TiVC2 (R-3m) / DFT-PBEsol / volume of the unit cell (hexagonal axes, Z = 3): 111.1 Å³ / volume per atom: 9.260 Å³
Ruddlesden-Popper Ba2ZrO4 (I4/mmm) / DFT-r2SCAN / volume of the unit cell: 237.2 Å³ / number of formula units Z: 2
IrIn2 (Fm-3m) / DFT-PBEsol / volume of the unit cell: 251.1 Å³ / number of formula units Z: 4 / volume per atom: 20.92 Å³
CaNiBN (P4/nmm, #129) / DFT-r2SCAN / volume of the unit cell: 93.20 Å³ / number of formula units Z: 2 / volume per atom: 11.65 Å³
molybdenum diboride (R-3m, #166) / DFT-r2SCAN / volume of the unit cell (hexagonal axes): 85.86 Å³ / number of formula units Z: 3 / volume per atom: 9.540 Å³
Bi6O8S (R-3) / DFT-r2SCAN / volume of the unit cell (hexagonal axes, Z = 3): 841.1 Å³
In2GaP3 (P3m1) / GFN1-xTB (tight binding) / volume of the unit cell: 149.2 Å³ / number of formula units Z: 1
hafnium triselenide (P21/m, #11) / HSE06+D3 / volume of the unit cell (8 atoms): 178.1 Å³
Sn3CuO4 (P4mm) / PBE+D3(BJ) / volume of the unit cell: 135.7 Å³ / number of atoms in the cell: 8 / volume per atom: 16.97 Å³
Ti3CoPt2Si3 (P3m1) / DFT-PBEsol / volume of the unit cell (Z = 1): 144.1 Å³
Ag3Zn (Pm-3m, #221) / rev-vdW-DF2 / volume of the unit cell: 67.15 Å³ / number of formula units Z: 1 / volume per atom: 16.79 Å³
Sr2O(CN2) (R-3m) / DFT-r2SCAN / volume of the unit cell (hexagonal axes): 303.8 Å³ / number of formula units Z: 3
MnAlSi (I4mm, #107) / DFT-r2SCAN / volume of the unit cell: 71.22 Å³ / number of atoms in the cell: 6
AuZnGe (F-43m, #216) / DFT-r2SCAN / volume of the unit cell: 224.4 Å³ / number of formula units Z: 4
CO2 (I-42d) / DFT-r2SCAN / volume of the unit cell: 90.71 Å³ / number of formula units Z: 4
γ-molybdenum monocarbide (P-6m2, #187) / DFT-r2SCAN / volume of the unit cell (2 atoms): 20.70 Å³
Ga4N3As (Cm) / DFT (LDA) / volume of the unit cell (Z = 2): 217.8 Å³
RbCuCoF6 (P1) / r2SCAN+U / volume of the unit cell (Z = 2): 268.2 Å³
In4AlN5 (Imm2) / DFT-PBEsol / volume of the unit cell: 286.9 Å³ / number of formula units Z: 2
AgCuHgSiSe4 (I-4, #82) / DFT-r2SCAN / volume of the unit cell: 385.4 Å³ / number of atoms in the cell: 16
InGaNSb (P3m1, #156) / DFT-PBEsol / volume of the unit cell (Z = 1): 85.68 Å³ / volume per atom: 21.42 Å³
arsenic triselenide (Pnma, #62) / DFT-HSE06 / volume of the unit cell (Z = 4): 535.6 Å³
NaMgNdHg (F-43m) / SevenNet-l3i5 (machine-learned potential) (remark: not the ground state) / volume of the unit cell (16 atoms): 434.3 Å³
HfCuSiP (P4/nmm) / PET-OMAD-S (machine-learned potential) / volume of the unit cell: 116.7 Å³ / number of atoms in the cell: 8
HgZnCr2O8 (P-3m1) / DFT-r2SCAN / volume of the unit cell: 163.0 Å³ / number of formula units Z: 1
ScGa2BN4 (Pm, #6) / LAK / volume of the unit cell (Z = 1): 87.89 Å³
Fe10CoPd (P-1) / DFT-HSE06 / volume of the unit cell (Z = 1): 150.2 Å³
PtNiSi (Pm, #6) / RPBE / volume of the unit cell: 120.8 Å³ / number of atoms in the cell: 9
TmCo2Si (Pnma, #62) / DFT-PBE / volume of the unit cell (16 atoms): 232.2 Å³
niobium pentoxide (P2/m, #10) / DFT-r2SCAN / volume of the unit cell (7 atoms): 96.63 Å³ / volume per atom: 13.80 Å³
KNbO2 (R-3m, #166) / DFT-r2SCAN / volume of the unit cell (hexagonal axes): 154.7 Å³ / number of formula units Z: 3
V2Mn3Al (P4/mmm, #123) / PET-OMat-S (machine-learned potential) / volume of the unit cell: 73.21 Å³ / number of formula units Z: 1